r²SCAN+rVV10 run on cotunnite-type calcium chloride finished: unit cell volume = 271.1 Å³, number of formula units Z = 4
PBEsol run on CsCl-type quicklime finished: cell volume (Z = 1) = 24.24 Å³
MACE-MPA-0+D3(BJ) (machine-learned potential) run on Bi2O2ICl [Pmn21] finished: volume of the conventional unit cell = 268.8 Å³, number of formula units Z = 2
r2SCAN run on Y3CrPt12 [P4/mmm] finished: unit-cell volume = 266.1 Å³, number of atoms in the cell = 16
LDA run on VBiAl2O6 [R3] finished: cell volume V (hexagonal axes) = 300.5 Å³, number of formula units Z = 3
HSE06 run on ScIn2B2N5 [R3m] finished: conventional cell volume (hexagonal axes) = 339.6 Å³, number of atoms in the cell = 30
PBEsol run on Sr2Ag2In [P4/mbm] finished: volume of the unit cell (10 atoms) = 276.6 Å³
PBE+U run on Cs2VF5 [Cmcm] finished: unit-cell volume = 706.6 Å³, number of atoms in the cell = 32